Computed values

formula  symmetry  functional  result
CdPbGeO5  #15  r2SCAN shifted to the HSE06 gap  refractive index at 589 nm (at 16° from a) 2.12; refractive index at 589 nm (along b) 2.14; refractive index at 589 nm (at 39° from c) 2.15
Ag2Cs3F9  #164  r2SCAN shifted to the HSE06 gap  refractive index at 589 nm (across c) 2.24; refractive index at 589 nm (along c) 2.14
Ag4HfTe4  I-42m  r2SCAN+rVV10 shifted to the HSE06 gap  refractive index at 589 nm (across c) 3.19; refractive index at 589 nm (along c) 3.21
AlMnLa2S6  #14  r2SCAN shifted to the HSE06 gap  refractive index at 589 nm (at 46° from a) 2.87; refractive index at 589 nm (at 21° from b) 2.84; refractive index at 589 nm (at 8° from c) 3.13